HSE predicts that GeSiC [P-3m1] has a volume of the conventional unit cell (Z = 2) of 87.98 Å³.
GGA-PBEsol gives MnFe$_{4}$Co$_{4}$Ni [P4mm] a conventional cell volume (Z = 1) of 105.3 Å³.
HSE gives Nb3Ir [Pm-3n] a unit-cell volume of 134.9 Å³ and a number of formula units Z of 2.
r2SCAN+rVV10 gives Na$_{6}$GaAs$_{3}$ [P2$_{1}$/c] a cell volume V of 912.4 Å³ and a number of formula units Z of 4.
PBE+D3(BJ) predicts that CsRbMg$_{2}$Cl$_{6}$ [P-6m2] has a unit cell volume (10 atoms) of 276.6 Å³ and a volume per atom of 27.66 Å³.
MACE-MPA-0 (machine-learned potential) gives MgCr$_{2}$Se$_{4}$ [Fd-3m] a volume of the unit cell of 1253 Å³ and a number of formula units Z of 8.
HSEsol predicts that orthorhombic LaScO3 [Pnma] has a unit-cell volume of 258.8 Å³ and a number of atoms in the cell of 20.
rVV10 gives Cs$_{2}$ZnSn$_{3}$Se$_{8}$ [P2$_{1}$2$_{1}$2$_{1}$] a volume of the conventional unit cell of 1857 Å³ and a number of atoms in the cell of 56.
HSE predicts that LuCuP$_{2}$ [P4/nmm] has a unit cell volume of 129.3 Å³ and a number of atoms in the cell of 8.
PBE+D3(BJ) gives AuBiO$_{2}$ [P4mm] a unit cell volume of 61.75 Å³ and a number of formula units Z of 1.
MACE-MPA-0+D3(BJ) (machine-learned potential) predicts that Hf4ZrTi3S16 [P-3m1] has a cell volume of 498.4 Å³ and a number of formula units Z of 1.
r²SCAN predicts that Ge$_{6}$B$_{7}$As$_{6}$N$_{7}$ [P-6] has a volume of the unit cell (26 atoms) of 458.4 Å³ and a volume per atom of 17.63 Å³.
rVV10 predicts that SnMoS2Se2 [P-6m2] has a volume of the conventional unit cell (6 atoms) of 133.1 Å³.
TPSS predicts that Sr [Im-3m] has a unit-cell volume (2 atoms) of 107.4 Å³.
r²SCAN predicts that CaNb$_{2}$O$_{4}$ [Pnnm] has a unit cell volume (14 atoms) of 175.7 Å³.
r²SCAN gives Ti2Ru5SiB2 [P4/mbm] a cell volume V of 243.8 Å³, a number of atoms in the cell of 20 and a volume per atom of 12.19 Å³.
r²SCAN predicts that TaNb$_{2}$Ti$_{2}$N$_{5}$ [P3m1] has a cell volume of 103.9 Å³ and a number of formula units Z of 1.
rigid-ion Morse (force field) predicts that Zn$_{4}$SnSiO$_{8}$ [F-43m] has a unit cell volume of 586.5 Å³ and a number of formula units Z of 4.
r²SCAN gives Re2OsCu [Cmcm] a unit cell volume of 219.2 Å³ and a number of formula units Z of 4.
GGA-PBEsol predicts that neighborite (NaMgF$_{3}$) has a conventional cell volume of 226.8 Å³ and a number of atoms in the cell of 20.
r2SCAN+U gives Na$_{2}$FeO$_{4}$ [Fd-3m] a cell volume V of 685.4 Å³ and a number of atoms in the cell of 56.
HSE gives Mg$_{6}$SeTe$_{5}$ [R3] a unit cell volume (hexagonal axes, Z = 3) of 1167 Å³.
GGA-PBEsol predicts that Li$_{3}$Pb [Fm-3m] has a unit cell volume (Z = 4) of 288.6 Å³.
DFT-LDA predicts that Zn$_{4}$Te$_{3}$Se [P-43m] has a unit cell volume (8 atoms) of 205.5 Å³.
r2SCAN+rVV10 predicts that NH4ZrF5·H2O [P21/c] has a unit-cell volume of 515.2 Å³ and a number of atoms in the cell of 56.
r²SCAN predicts that CsBF4 [F-43m] has a unit-cell volume of 449.0 Å³ and a number of formula units Z of 4.
HISS gives CsRbK2I4 [P2/m] a volume of the conventional unit cell (8 atoms) of 397.4 Å³.
DFT-LDA predicts that Ba$_{4}$Zr$_{3}$TaO$_{12}$ [Im-3m] has a unit cell volume of 565.7 Å³ and a number of atoms in the cell of 40.
r²SCAN predicts that K$_{3}$Lu$_{3}$Se$_{2}$S$_{4}$ [C2/m] has a volume of the unit cell (Z = 2) of 626.1 Å³.
r²SCAN predicts that CrFeF$_{6}$ [R-3] (remark: not the ground state) has a conventional cell volume (hexagonal axes) of 294.9 Å³ and a number of atoms in the cell of 24.
r²SCAN gives La$_{4}$CoCu$_{3}$ [Pmm2] a volume of the unit cell (8 atoms) of 195.8 Å³ and a volume per atom of 24.47 Å³.
HSE predicts that kesterite-type Cu$_{2}$ZnSiS$_{4}$ has a unit cell volume (Z = 2) of 293.1 Å³.